DFT results

Calculations on rhombohedral MoLi2Br6 (R-3) with HSE06 hybrid DFT (remark: doubtful: it includes the strain energy of another functional's geometry) yield a ΔH_f of -1.16 eV per atom.

Calculations on the (102) surface of tetragonal Sn3Sr4O10 (I4/mmm) (SnO2-terminated, with SrO, SrO, SnO2 and SrO beneath) with r2SCAN meta-GGA yield a direction-averaged surface stress (tensile positive) of 0.3 N/m.

Calculations on orthorhombic SrSO4 (Cmcm) with r2SCAN meta-GGA yield a conduction-band effective mass of 0.51 m0.

Calculations on Cu5Au6Zn (Immm) with r2SCAN meta-GGA yield an ε_1 at 633 nm of -11 and an ε_2 at 633 nm of 5.3.